DFT results

According to PET-OMAD-S (machine-learned potential), B2NbTa in Amm2 has a unit cell volume of 89.39 Å³ and a number of atoms in the cell of 8.

According to r²SCAN, LaNiSb in P63/mmc has a unit cell volume (Z = 2) of 143.0 Å³ and a volume per atom of 23.83 Å³.

According to PET-OMat-S (machine-learned potential), Cs6Au2IBr3 in C2 has a unit cell volume (24 atoms) of 1261 Å³ and a volume per atom of 52.56 Å³.

According to PET-MAD-S 1.6 (machine-learned potential), Cd2SeTe in P3m1 has a unit cell volume of 128.2 Å³ and a number of atoms in the cell of 4.